{"formula": "ordered Sr₀.₅Ca₀.₅O", "sg": "I4₁/amd", "case": "N incorporated on the O sublattice (N(O)), at the allowed chemical potentials that minimize its formation energy", "xc": "r2SCAN with HSE06 band edges", "formation energy with Fermi level at valence band top (charge +3) [eV]": -1.30, "formation energy with Fermi level at valence band top (charge +2) [eV]": -1.19, "formation energy with Fermi level at valence band top (charge +1) [eV]": -0.12, "formation energy with Fermi level at valence band top (charge 0) [eV]": 1.00, "formation energy with Fermi level at valence band top (charge -1) [eV]": 3.62}
{"formula": "CaTe2O5", "sg": "P21/c", "case": "interstitial Te, in the growth that favours it most", "xc": "r2SCAN with HSE06 band edges", "formation energy with Fermi level at valence band top (charge -2) [eV]": 8.87}